{"formula": "Lu3ScO6", "sg": "R-3, No. 148", "xc": "PBEsol", "theoretical density [g/cm³]": 8.38}
{"formula": "NaNCO", "sg": "R3m, No. 160", "case": "under an applied pressure of 5 GPa", "xc": "PBEsol", "me* [m₀]": 0.62}